Compound & Space group & Case & Functional & Remark & Calculated largest E$_g$ near the Fermi energy [eV] & Calculated energy gap between occupied and unoccupied states [eV] \\
\hline
ScIn2Al2N5 & Cm & neutral In vacancy (site 1 of 2), 30-atom cell & MN15-L & - & 2.675 & 0.000 \\
CaMgGe & P4/nmm, tetragonal & neutral interstitial Ge, 48-atom cell & HSE & doubtful & 0.208 & 0.208 \\
YSc$_5$InN$_7$ & Cm, monoclinic & neutral N monovacancy (site 2 of 7), 28-atom cell & HSE & - & 0.995 & 0.000 \\
In$_4$GaP$_2$As$_3$ & P1, triclinic & neutral antisite Ga on the P sublattice (next to 2 Ga and 2 In), 30-atom cell & HSE & - & 0.407 & 0.000 \\
CdZn$_4$O$_5$ & Imm2, orthorhombic & - & HISS & - & 2.856 & 2.856 \\